Hf3TiS8 (space group R-3m)
functional: r²SCAN+rVV10
monolayer electron affinity: 5.53 eV
layer thickness between outermost atomic planes: 2.91 Å
monolayer strain on release from the crystal: 0.0 %
bulk interlayer spacing: 5.99 Å
closest atomic contact between neighboring layers: 3.70 Å